| formula | symmetry | functional | remark | result |
|---|---|---|---|---|
| BaCoCuP$_{2}$ | I$\bar{4}$m2, #119 | r²SCAN+rVV10 | - | unit cell volume (Z = 2) 183.8 Å³; volume per atom 18.38 Å³ |
| IrF$_{7}$ | Aea2, #41 | DFT (r2SCAN) | - | unit cell volume 473.0 Å³; number of atoms in the cell 32; volume per atom 14.78 Å³ |
| Sr$_{2}$AlO$_{3}$H | I4mm, #107 | DFT (LDA) | - | unit cell volume (14 atoms) 173.5 Å³ |
| La3Sn7 | Cmmm | DFT (r2SCAN) | - | unit cell volume (Z = 2) 577.3 Å³; volume per atom 28.87 Å³ |
| Ca$_{2}$MgPN | P4/mmm, #123 | DFT (r2SCAN) | - | unit cell volume 93.10 Å³; number of formula units Z 1; volume per atom 18.62 Å³ |
| InAlTe$_{2}$ | C2/c, #15 | r²SCAN+rVV10 | - | unit cell volume (64 atoms) 2117 Å³ |
| MgCd2Zn2O5 | P1 | DFT-PBEsol | doubtful: it relaxed to a cell whose proportions differ from the given one's by over 8% | unit cell volume 134.0 Å³; number of formula units Z 1; volume per atom 13.40 Å³ |
| MoSi2-type Hf2Cu | I4/mmm | DFT (r2SCAN) | - | unit cell volume (6 atoms) 111.2 Å³; volume per atom 18.53 Å³ |